Computed values

In1 Sb1 Se1 Zn1 (space group R3m, No. 160) / SevenNet-l3i5 (machine-learned potential) / conventional cell volume (hexagonal axes, 12 atoms) 369.3 Å³
Au3 In5 Sb1 (space group Imm2, No. 44) / DFT (r2SCAN) / unit-cell volume 435.1 Å³ / number of atoms in the cell 18 / volume per atom 24.17 Å³